Calculated properties

formula & space group & system & method & remark & result \\
\hline
tetragonal Sc$_{3}$SiTe$_{2}$ & I4/mmm & - & r2SCAN meta-GGA & - & bulk modulus K 65 GPa \\
Ru$_{2}$Si/BAs(001) interface & - & - & r²SCAN with HSE06 band edges & this method failed a lab check: a barrier's change between two contacts on one III–V crystal; this method failed a lab check: a barrier's change between two nitrides or other such compounds on Si or Ge & Schottky barrier height for electrons 1.41 eV; Schottky barrier height for holes 0.35 eV \\
monoclinic ordered Al$_{1.5}$Ga$_{0.5}$O$_{3}$ & Pc & +2% uniaxial deformation along [010], cell otherwise fixed & HSE06+BSE & - & n(589 nm) with excitonic effects 1.930 \\
tetragonal Pt$_{9}$Co$_{4}$Fe$_{2}$Cr(114) surface & P4/mmm & - & r2SCAN meta-GGA & on (114), O next to Cr, H to Pt & r2SCAN H$_{2}$O* dissociation barrier 0.82 eV; r2SCAN transition-state energy for H$_{2}$O dissociation -0.09 eV \\
monoclinic Ni$_{3}$Ca$_{2}$Sr$_{2}$C$_{5}$ & C2/m & - & r2SCAN meta-GGA & - & volume-normalised absorption cross-section of a small spherical particle in water over 400–700 nm 19 μm²/μm³; volume-normalised absorption cross-section of a small spherical particle in water over 700–1350 nm 7.0 μm²/μm³ \\
monoclinic AlBN$_{2}$ & Pm & - & HSE06 hybrid DFT & - & calculated smallest valence-to-conduction band gap at the same k-point 4.472 eV \\
SrZnGa2Si & Imm2 & - & r2SCAN meta-GGA & - & electronic DOS at the Fermi energy 0.20 per eV per atom \\
tetragonal CaNaP & P4/nmm & - & PET-OMAD-S (machine-learned potential) & - & frequency of the lowest Γ-point optical mode (negative values denote imaginary frequencies) -53.35 cm-1 \\
Ba$_{2}$Bi$_{2}$O$_{5}$(100) covered by BiOCl(001) & - & - & r²SCAN+rVV10 & - & work of separation 0.34 J/m^2; minimum atom–atom distance between film and substrate 2.08 Å; interface dipole Δ 1.89 eV \\
CsCeTeSe & P-3m1 & - & r²SCAN+rVV10 & - & abs(m$_{spin}$) on Ce (SOC) 1.01 μ_B \\
trigonal Ga$_{2}$BaH$_{2}$ & P-3m1 & electrons & HSE06 + spin-orbit coupling & - & Seebeck coefficient at 900 K and a carrier concentration of 1e+18 cm⁻³ -30 μV K⁻¹; Seebeck coefficient at 900 K and a carrier concentration of 1e+19 cm⁻³ -33 μV K⁻¹; Seebeck coefficient at 900 K and a carrier concentration of 1e+20 cm⁻³ -61 μV K⁻¹; Seebeck coefficient at 900 K and a carrier concentration of 1e+21 cm⁻³ -64 μV K⁻¹ \\
a-ITZO (Zn:Sn:In = 71:22:7) & - & - & r2SCAN meta-GGA & a learned potential made the glass & static k value 13.395 \\
trigonal Ge$_{2}$Sb$_{2}$Te$_{2}$S$_{3}$ & P-3m1 & - & HSE06+D3 & - & calculated smallest valence-to-conduction band separation at the same k-point 0.19 eV; mass density 5.79 g cm⁻³; energy above the convex hull of competing phases 79 meV atom⁻¹ \\
monoclinic SnPdS$_{3}$ & C2/m & - & HSE06 + spin-orbit coupling & - & equilibrium electron-hole pair density of the undoped crystal at 900 K 4.5e+14 cm⁻³ \\
tetragonal Zn$_{2}$Rh$_{4}$Mg$_{2}$B & I4/mmm & - & r2SCAN meta-GGA & - & ω$_{p}$ 4.29 eV; square root of the mean-square Fermi velocity 5.89 ×10⁵ m/s; λ × ρ$_{0}$ 16.5 ×10⁻¹⁶ Ω m²; min. plasma freq. 4.24 eV; maximum Drude plasma frequency 4.41 eV; ρλ product along the best axis 14.9 ×10⁻¹⁶ Ω m² \\
orthorhombic RbFrSb$_{3}$ & Fmmm & - & HSE06 hybrid DFT & - & calculated smallest valence-to-conduction band separation at the same k-point 0.34 eV; calculated SOC-corrected band gap 0.33 eV; calculated direct band gap with SOC 0.33 eV \\
rhombohedral HfZnLa$_{2}$O$_{6}$ & R-3 & - & r2SCAN meta-GGA & - & ⟨V$_{Bader}$⟩(La) 18.3 Å³; ⟨V$_{Bader}$⟩(Zn) 8.5 Å³; ⟨V$_{Bader}$⟩(Hf) 9.5 Å³; ⟨V$_{Bader}$⟩(O) 12.9 Å³ \\
tetragonal Co$_{4}$Zr$_{4}$Ge$_{7}$ & I4/mmm & - & r2SCAN meta-GGA & - & electric field gradient V$_{zz}$ at Co -2.17 ×10²¹ V/m²; asymmetry parameter of the electric field gradient at Co 0.78; unsigned quadrupole coupling constant (QCC) of Co 22.1 MHz; highest ν$_{NQR}$(Co) 4.42 MHz \\
orthorhombic CuErSrS$_{3}$ & Cmcm & electrons & r²SCAN + spin-orbit coupling & - & Seebeck coefficient at 900 K and a carrier concentration of 1e+18 cm⁻³ -588 μV K⁻¹; Seebeck coefficient at 900 K and a carrier concentration of 1e+19 cm⁻³ -390 μV K⁻¹; Seebeck coefficient at 900 K and a carrier concentration of 1e+20 cm⁻³ -201 μV K⁻¹; Seebeck coefficient at 900 K and a carrier concentration of 1e+21 cm⁻³ -64 μV K⁻¹ \\
orthorhombic Pd$_{6}$Sc$_{3}$Lu$_{2}$Y & Immm & uniaxial strain ∥ [001]: +0.5% & HSE06 hybrid DFT & - & cell volume per atom 19 A^3/atom \\
Cu2(SeO3)2·H2O & P21/c & - & r²SCAN+U & - & E$_{hull}$ 0.0 meV atom⁻¹; mass density 4.29 g cm⁻³ \\
cubic Laves phase Ir$_{2}$Tm & - & - & r2SCAN meta-GGA & - & Re(ε) at 633 nm -3.9; imaginary relative permittivity (2nk) at 633 nm 40 \\
MnIrPt6 & C2/m & - & r2SCAN meta-GGA & - & manganese 3d density of states at the Fermi energy per eV per manganese atom 0.29; iridium 5d density of states at the Fermi energy per eV per iridium atom 1.46; platinum 5d density of states at the Fermi energy per eV per platinum atom 1.02 \\
tetragonal Pt$_{12}$Si$_{5}$(211) surface & I4/m & - & r2SCAN meta-GGA & - & surface energy γ 1.4 J/m^2 \\